Simulation summary

With PBEsol, we obtain for Na5BiF8 (C2/m) (remark: doubtful: it relaxed to a cell whose proportions differ from the given one's by over 8%) a unit-cell volume (28 atoms) of 444.6 Å³. With r2SCAN, we obtain for PdCd2Zn (Pmm2) a unit-cell volume (4 atoms) of 69.00 Å³. With HSE06, we obtain for tetragonal barium copper oxide (BaCu2O2) (I4_1/amd, No. 141) a unit-cell volume of 332.8 Å³ and a number of atoms in the cell of 20. Calculations on trigonal cadmium zinc telluride (CdZn3Te4) (P3m1, No. 156) with MACE-MPA-0 (machine-learned potential) yield a unit-cell volume of 252.3 Å³ and a number of formula units Z of 1. Calculations on orthorhombic Sb3AlP3As (Amm2, No. 38) with PET-MAD-S 1.6 (machine-learned potential) (remark: doubtful: it relaxed to a cell whose proportions differ from the given one's by over 8%) yield a unit-cell volume (Z = 2) of 357.2 Å³. Calculations on monoclinic sodium hafnium molybdenum oxide (Na2HfMoO6) (P2_1/c, No. 14) with r2SCAN yield a unit-cell volume of 235.2 Å³ and a number of atoms in the cell of 20. With PBEsol, we obtain for orthorhombic sodium lithium thallium iodide (Na2LiTlI4) (Cmmm, No. 65) a unit-cell volume (Z = 2) of 527.6 Å³. Calculations on rhombohedral cesium copper bismuth chloride (CsCu2BiCl6) (R-3, No. 148) with SevenNet-0 (machine-learned potential) yield a unit-cell volume (hexagonal axes, Z = 3) of 1021 Å³. With r2SCAN+U+rVV10, we obtain for hexagonal cesium manganese iodide (CsMnI3) (P6_3/mmc, No. 194) a unit-cell volume of 396.1 Å³ and a number of atoms in the cell of 10. Calculations on Cs4PtH6 (Im-3m) with r2SCAN+rVV10 yield a unit-cell volume (Z = 2) of 687.7 Å³ and a volume per atom of 31.26 Å³. With SOGGA11, we obtain for Ti2Ni2Pd (C2/m) a unit-cell volume (Z = 2) of 144.5 Å³. With PBEsol, we obtain for trigonal europium cadmium phosphide (EuCd2P2) (P-3m1, No. 164) a unit-cell volume of 109.9 Å³ and a number of formula units Z of 1. Calculations on tetragonal ordered Hf0.75Ti0.25N (I4/mmm, No. 139) with PBE yield a unit-cell volume of 179.8 Å³ and a number of atoms in the cell of 16. Calculations on trigonal lithium barium gold sulfide (LiBaAuS2) (P3m1, No. 156) with r2SCAN+rVV10 yield a unit-cell volume of 113.6 Å³ and a number of formula units Z of 1. Calculations on rhombohedral Sc2Se2S (R-3m, No. 166) with r2SCAN+rVV10 yield a unit-cell volume (hexagonal axes) of 343.6 Å³ and a number of atoms in the cell of 15. With r2SCAN, we obtain for hexagonal CuRa4AsS3 (P6_3/mmc, No. 194) a unit-cell volume of 594.2 Å³ and a number of formula units Z of 2. Calculations on monoclinic Sc3AsSe (P2_1/m, No. 11) with SG4 yield a unit-cell volume (Z = 2) of 210.8 Å³ and a volume per atom of 21.08 Å³. Calculations on tetragonal tantalum niobium antimonide (Ta5NbSb2) (P-4m2, No. 115) with PBE yield a unit-cell volume of 148.7 Å³ and a number of formula units Z of 1. With PBEsol, we obtain for rhombohedral MgSiS3 (R-3, No. 148) a unit-cell volume (hexagonal axes, Z = 6) of 528.6 Å³. With r2SCAN, we obtain for high-BaSi2O5 a unit-cell volume (96 atoms) of 1465 Å³ and a volume per atom of 15.26 Å³. With PET-OMat-S (machine-learned potential), we obtain for lithium niobate-type FeTiO3 (remark: not the ground state) a unit-cell volume (hexagonal axes) of 326.1 Å³ and a number of formula units Z of 6. With PBEsol, we obtain for Chevrel phase InMo6S8 a unit-cell volume (hexagonal axes, 45 atoms) of 806.1 Å³. With r2SCAN+rVV10, we obtain for orthorhombic cobalt gallium selenide (CoGaSe3) (Cmc2_1, No. 36) a unit-cell volume of 405.2 Å³ and a number of atoms in the cell of 20. With LAK, we obtain for MgZr (P-3m1) a unit-cell volume of 96.35 Å³ and a number of atoms in the cell of 4. With rev-vdW-DF2, we obtain for monoclinic tin rhenium selenide (SnReSe4) (P2/m, No. 10) a unit-cell volume (Z = 1) of 139.2 Å³. Calculations on tetragonal ordered Li0.5K0.5Br (P4/mmm, No. 123) with PET-OMAD-S (machine-learned potential) yield a unit-cell volume of 307.2 Å³ and a number of atoms in the cell of 12. With r2SCAN, we obtain for cubic titanium iron cobalt germanide (TiFeCoGe) (F-43m, No. 216) a unit-cell volume (16 atoms) of 195.7 Å³. Calculations on orthorhombic Ba3SiAlSn2 (Imm2, No. 44) with HISS+SOC yield a unit-cell volume (Z = 2) of 479.9 Å³. Calculations on cubic ZrO2 (Fm-3m, No. 225) with PBEsol yield a unit-cell volume (Z = 4) of 130.1 Å³. Calculations on monoclinic scandium oxide (Sc2O3) (C2/m, No. 12) with HSE06 yield a unit-cell volume of 240.0 Å³ and a number of formula units Z of 4. With PET-OMat-S (machine-learned potential), we obtain for PtZn2Ge (P63/mmc) a unit-cell volume (8 atoms) of 132.0 Å³. Calculations on tetragonal Cd3F2Br4 (I4/mmm, No. 139) with LDA yield a unit-cell volume of 508.6 Å³ and a number of formula units Z of 2.